Simulation summary

## cubic GdNi₇O₁₂ [Im-3]
r²SCAN, harmonic results
minimum optical phonon frequency at q = 0 (r2SCAN, imaginary given as negative): -16 cm-1
ω_max(Γ) (r2SCAN, no LO-TO splitting): 658 cm-1
lowest cell-doubling phonon frequency (r2SCAN, negative if imaginary): -110 cm-1
wavenumber of the largest imaginary mode at the r²SCAN level (written as negative, 0 if absent): -110 cm-1
r²SCAN maximum phonon frequency ω_max: 658 cm-1

## monoclinic K₂Tl₂Se₂S [C2/m]
r²SCAN+rVV10 shifted to the HSE06 gap results
long-wavelength refractive index: 3.78
high-frequency dielectric constant: 14.3
zero-frequency electronic birefringence Δn(0): 3.217
birefringence at a wavelength of 589 nm: 2.928
photon energy hν at the 1 per micron onset of direct absorption: 0.59 eV
calculated blueshift of the absorption onset from the bandgap: 0.15 eV

## triclinic ZrNbMoS₅ [P1]
r²SCAN+rVV10 results
density: 4.87 g/cm³
E_compound − E_competing phases: 8 meV per atom
crystal binding energy relative to isolated atoms: 5.65 eV/atom
total density of states (TDOS) at E_F: 0.02 per eV per atom

## tetragonal Y₃Fe₂B₂N₃ [I4/mmm], non-spin-polarized
MS1 results
remark: doubtful: it includes the strain energy of another functional's geometry
energy relative to the ferromagnetically initialized state: 362.9 meV per Fe atom

## tetragonal SnSi₂Ge₃ [I-4m2]
r2SCAN meta-GGA results
calculated band-gap energy: 0.42 eV

## trigonal CsSnTlCl₆ [P312]
G0W0+BSE results
binding energy of the first direct exciton: 1.321 eV
lowest optically allowed excitonic transition energy: 2.631 eV
n_BSE(589 nm): 1.831

## monoclinic C₁₀H₁₆O₂ [P2₁]
r²SCAN+rVV10 results
calculated lowest direct bandgap: 5.19 eV

## tetragonal MgAl₂SiN₄ [I-42m]
r2SCAN meta-GGA results
abs(C_Q) for Al: 2.58 MHz
highest Al NQR frequency: 0.775 MHz
EFG V_zz (Si): -1.18 ×10²¹ V/m²
asymmetry parameter of the electric field gradient at Si: 0.00
EFG V_zz (N): -2.07 ×10²¹ V/m²
asymmetry parameter of the electric field gradient at N: 0.55

## Ba6IrS2Br3 [C2/m]
r²SCAN+rVV10 results
per-atom electron population of the occupied Ba(5p) states: 5.9
DOS-weighted average of E − E_F over occupied Ba 5p states: -14.70 eV
per-atom electron population of the occupied Ir(5d) states: 8.8
DOS-weighted average of E − E_F over occupied Ir 5d states: -2.35 eV
per-atom electron population of the occupied S(3p) states: 5.4
DOS-weighted average of E − E_F over occupied S 3p states: -4.05 eV

## cubic Cs₂LiLaF₆ [Fm-3m]
r2SCAN meta-GGA results
average volume per atom: 18.1 Å^3/atom

## trigonal ZnNiPdF₆ [P-31c]
r²SCAN+U results
EFG V_zz (Zn): 1.38 ×10²¹ V/m²
asymmetry parameter of the electric field gradient at Zn: 0.00
abs(C_Q) for Zn: 4.06 MHz
highest Zn NQR frequency: 1.22 MHz
EFG V_zz (Ni): -0.038 ×10²¹ V/m²
asymmetry parameter of the electric field gradient at Ni: 0.00

## orthorhombic HfMo₅ [Cmmm]
r2SCAN meta-GGA results
shortest Mo–Mo distance: 2.68 Å
Hf–Mo nearest-neighbor distance: 2.78 Å

## rhombohedral NiCr₃(SO₄)₆ [R3]
r²SCAN+U results
mean atoms-in-molecules (AIM) charge on Ni: 1.51 e
mean atoms-in-molecules (AIM) charge on Cr: 2.08 e
mean atoms-in-molecules (AIM) charge on S: 4.14 e
mean atoms-in-molecules (AIM) charge on O: -1.36 e

## tetragonal FeCuS [P4/nmm]
MS-B86bl results
ΔH_f: 0.07 eV/atom

## cubic PbTiF₆ [Fm-3m], same cell size and shape as CaTiF₆
DFT (PBEsol) results
remark: without LO-TO splitting
highest-frequency Γ mode without LO–TO splitting: 726 cm-1

## monoclinic In₅Al [Cm]
r2SCAN meta-GGA results
average volume per atom: 25.2 Å^3/atom